DFT results

Task: estimate the r2SCAN+U result for TlIn2PuCl6 in P21/c.
Answer: theoretical band gap 1.91 eV